At the r2SCAN with HSE06 band edges level, the point defect Cl$_{\mathrm{O}}$ in Bi$_2$MgO$_4$ (No. 12) (4i site at (0.38, 0, 0.55), under the growth conditions most favorable for the defect) shows a formation energy at the VBM for charge state +1 of -0.44 eV, a formation energy at the VBM for charge state 0 of 2.46 eV and a formation energy at the VBM for charge state -1 of 5.46 eV.
According to r2SCAN with HSE06 band edges, Ge on Cu's site in CuGeAsS (R3m) (in the growth that favours it most) (remark: further charges may be stable) has a formation energy at the VBM for charge state +1 of 1.58 eV and a formation energy at the VBM for charge state 0 of 1.95 eV.
At the r2SCAN with HSE06 band edges level, the point defect P$_{\mathrm{Si}}$ in CaMg$_3$SiN$_4$ (No. 88) (at the chemical potential limit most favorable to the defect) shows a formation energy at the VBM for charge state +1 of -2.10 eV, a formation energy at the VBM for charge state 0 of 1.40 eV and a formation energy at the VBM for charge state -1 of 5.19 eV.
At the r2SCAN+rVV10 with HSE06 band edges level, Hg on Cd's site in HgCdSeS (R3m) (in the growth that favours it most) shows a formation energy at the VBM for charge state 0 of 0.02 eV.